Calculated properties

formula; symmetry; functional; result
cubic ordered Si0.125Ge0.875; No. 215; r²SCAN; "volume of the unit cell 179.9 Å³; number of atoms in the cell 8; volume per atom 22.49 Å³"
orthorhombic PtAu; No. 65; r2SCAN+SOC; "volume of the unit cell 65.69 Å³; number of formula units Z 2"
ZrOsSi; Pnma; PBE; volume of the unit cell (Z = 4) 196.0 Å³
Pd3Pt5Ag; Imm2; EAM (force field); "volume of the unit cell 267.7 Å³; number of formula units Z 2"